DFT results

derived from a search for surface states (r2SCAN) predicts that Mg3(BO3)2 in Pnnm has a share of the crystal's semilocal gap that the face keeps of 84 %.